First-principles data

Within r2SCAN, for the best-conducting or the mean polarisation, MgPdSn [Pnma] is found to have a lowest plasmon energy ħω_p (highest-conductivity or averaged polarization) of 13.84 eV.
IrPtSi2 [P21/m] (under biaxial strain of +0.5% in the (010) plane) was studied in PET-MAD-S 1.6 (machine-learned potential), where its total energy per atom referenced to zero strain equals 0.757 meV atom⁻¹ and its mean in-plane normal stress in the tension-positive convention equals 1.664 GPa.